Computed values

PdRe$_{2}$Ta$_{5}$ (P4/mmm, tetragonal) | r2SCAN | unit cell volume: 133.0 Å³ | number of atoms in the cell: 8
Pd$_{29}$NiCs$_{2}$S$_{4}$ (P1, triclinic) | r2SCAN | unit cell volume: 658.4 Å³ | number of formula units Z: 1
Ce2N2Te (I4/mmm) | r2SCAN | unit cell volume (10 atoms): 204.5 Å³
Cd2Si2PAs3 (C2) | rSCAN | unit cell volume: 371.7 Å³ | number of atoms in the cell: 16
BiNiHo (F-43m, cubic) | MACE-MPA-0 (machine-learned potential) | unit cell volume (Z = 4): 272.3 Å³
CaTe (F-43m, cubic) | optB88-vdW | unit cell volume (Z = 4): 351.1 Å³ | volume per atom: 43.89 Å³
BiAlSn6O16 (P2) | r2SCAN | unit cell volume (Z = 1): 279.6 Å³ | volume per atom: 11.65 Å³
CdAg$_{2}$SiTe$_{2}$Se$_{2}$ (C2, monoclinic) | r2SCAN+rVV10 | unit cell volume: 446.1 Å³ | number of formula units Z: 2